| compound | symmetry | functional | result |
|---|---|---|---|
| monoclinic mercurous tungstate (Hg2WO4) | C2/c, #15 | MACE-MPA-0+D3(BJ) (machine-learned potential) | conventional cell volume 463.5 Å³; number of atoms in the cell 28 |
| Sr2Pb4Te3Se3 | C2/m | hybrid DFT (HSE06) | conventional cell volume 789.4 Å³; number of formula units Z 2; volume per atom 32.89 Å³ |
| hexagonal Y3RhAgPdGa3 | P-6, #174 | optPBE-vdW | conventional cell volume (9 atoms) 182.6 Å³ |
| rhombohedral indium sulfide (In2S3) | R-3m, #166 | PBE+D3(BJ) | conventional cell volume (hexagonal axes, Z = 3) 331.4 Å³ |
| Ca3Cr2Si3O12 garnet | - | DFT-PBE | conventional cell volume 1776 Å³; number of atoms in the cell 160; volume per atom 11.10 Å³ |
| hexagonal HfLu | P-6m2, #187 | MS2 | conventional cell volume (Z = 1) 48.23 Å³ |
| Nb2WCN2 | P3m1 | DFT-PBE | conventional cell volume (Z = 1) 64.77 Å³; volume per atom 10.79 Å³ |
| orthorhombic K2NaLiZn2S4 | C222, #21 | DFT (LDA) | conventional cell volume 402.9 Å³; number of atoms in the cell 20 |
| trigonal MgCd2Zn5Se8 | P3m1, #156 | DFT-PBE | conventional cell volume 406.5 Å³; number of formula units Z 1 |
| monoclinic Mn2Ge3O8 | C2/m, #12 | r2SCAN+U | conventional cell volume 279.0 Å³; number of formula units Z 2; volume per atom 10.73 Å³ |
| Hf2Cl4I3Br | P1 | PET-OMat-S+D3(BJ) (machine-learned potential) | conventional cell volume 335.1 Å³; number of formula units Z 1; volume per atom 33.51 Å³ |
| MgPb3Se3Te | R3m | mBEEF | conventional cell volume (hexagonal axes, Z = 3) 808.5 Å³ |